First-principles data

Within a calculation of effective masses (r2SCAN on HSE06's structure, without spin-orbit coupling), YGeSbO6 (Cm) is found to have a smallest principal effective mass of holes of 1.63 m0, a largest principal effective mass of holes of 14.47 m0, an energy separation between the highest and second-highest valence bands at the VBM k-point of 0.43 eV, a minimum energy separation to the next conduction band for states near the CBM of 2.26 eV and a smallest energy separation to the next band among states near the valence band maximum of 0.14 eV. Within a calculation of effective masses (r2SCAN on HSE06's structure, without spin-orbit coupling), Ag3TaTe4 (P-43m) is found to have a smallest principal effective mass of holes of 0.63 m0, a largest principal effective mass of holes of 0.63 m0, a hole density-of-states effective mass of 1.75 m0, an energy separation between the highest and second-highest valence bands at the VBM k-point of 0.00 eV and a smallest energy separation to the next band among states near the valence band maximum of 0.00 eV. Within a calculation of effective masses (r2SCAN on HSE06's structure, without spin-orbit coupling), Ba2TaSbO6 (R3) is found to have a smallest principal effective mass of holes of 0.75 m0, a largest principal effective mass of holes of 1.01 m0, an energy separation between the highest and second-highest valence bands at the VBM k-point of 1.95 eV, a minimum energy separation to the next conduction band for states near the CBM of 0.25 eV and a smallest energy separation to the next band among states near the valence band maximum of 1.80 eV. Within a calculation of effective masses (r2SCAN on HSE06's structure, without spin-orbit coupling), CuSbTe2 (P6_3mc) is found to have a smallest principal effective mass of holes of 0.598 m0, a largest principal effective mass of holes of 0.779 m0 and an energy separation between the highest and second-highest valence bands at the VBM k-point of 0.25 eV.